DFT results

r2SCAN run on Ba2MgUO6 in Fm-3m finished: hull distance = 0.0 meV/atom, cohesive energy per atom = 6.14 eV/atom, mass density = 7.12 g/cm³, formation energy with SOC = -3.339 eV/atom [measured: formation enthalpy = -3245.9 kJ/mol, or -3.3641 eV/atom (298.15 K)]
r2SCAN+U run on orthorhombic La2NiO3F2 in Cccm, No. 66 finished: hull distance = 108 meV/atom, mass density = 6.59 g/cm³
r2SCAN run on orthorhombic LaOS in Cmce, No. 64 finished: hull distance = 0.0 meV/atom, cohesive energy per atom = 6.14 eV/atom, mass density = 5.29 g/cm³
r2SCAN run on triclinic Ag2PdIrF8 in P-1, No. 2 finished: hull distance = 25 meV/atom, cohesive energy per atom = 3.44 eV/atom, mass density = 6.26 g/cm³, formation energy with SOC = -1.458 eV/atom
r2SCAN+rVV10 run on K3Na2TlCl6 in C2/m finished: hull distance = 34 meV/atom, cohesive energy per atom = 3.30 eV/atom, mass density = 2.89 g/cm³, formation energy with SOC = -2.014 eV/atom
r2SCAN+U run on monoclinic Li3Sr2MoO6 in C2/m, No. 12 finished: hull distance = 95 meV/atom, mass density = 4.27 g/cm³
r2SCAN run on Sr2PaO4 in Pbam finished: hull distance = 0.0 meV/atom, cohesive energy per atom = 6.44 eV/atom, mass density = 6.74 g/cm³, formation energy with SOC = -3.391 eV/atom
r2SCAN run on tetragonal Li3AmO4 in I4/mmm, No. 139 finished: hull distance = 0.0 meV/atom, cohesive energy per atom = 4.67 eV/atom, mass density = 6.72 g/cm³, formation energy with SOC = -2.444 eV/atom